Computed values

| compound | space group | functional | result |
|---|---|---|---|
| RbClO4 | C2/m | r²SCAN | unit-cell volume 389.0 Å³; number of formula units Z 4 |
| Ag2NiAl4 | R-3m | r²SCAN | cell volume V (hexagonal axes, 21 atoms) 332.1 Å³ |
| Cu$_3$Zn$_9$Zr | C2/m | r²SCAN | unit cell volume 361.1 Å³; number of atoms in the cell 26; volume per atom 13.89 Å³ |
| Ir$_5$Pt$_3$ | P4/mmm | MACE-MPA-0 (machine-learned potential) | conventional cell volume (8 atoms) 118.4 Å³; volume per atom 14.80 Å³ |
| CaGaH$_5$ | P2$_1$ | GGA-PBEsol | volume of the unit cell 141.1 Å³; number of atoms in the cell 14 |
| As$_3$Ni$_5$Sr | Cmcm | r²SCAN | volume of the conventional unit cell 535.7 Å³; number of formula units Z 4 |
| SiSn | Pmm2 | GFN1-xTB (tight binding) | cell volume V 217.4 Å³; number of formula units Z 4; volume per atom 27.18 Å³ |
| Al$_2$CIr$_2$Ni$_4$ | P4/mmm | LDA | unit-cell volume 102.2 Å³; number of atoms in the cell 9; volume per atom 11.36 Å³ |
| C$_5$GeSn$_6$ | Pmm2 | PET-OMAD-S (machine-learned potential) | unit cell volume (12 atoms) 210.6 Å³ |
| AlSiSe | R-3m | r²SCAN+rVV10 | cell volume V (hexagonal axes) 421.5 Å³; number of atoms in the cell 18 |
| PtRb$_2$Si$_2$ | P-3m1 | LAK | volume of the unit cell 205.1 Å³; number of atoms in the cell 5 |
| SrGaSi | P-6m2 | r²SCAN | volume of the unit cell 71.60 Å³; number of formula units Z 1 |